Calculated properties

- ZrMnRhGe in F-43m: r2SCAN meta-GGA unit cell volume 234.3 Å³, number of atoms in the cell 16, volume per atom 14.64 Å³
- AuAgAl in R3m: DFT (PBEsol) unit cell volume (hexagonal axes, 9 atoms) 147.8 Å³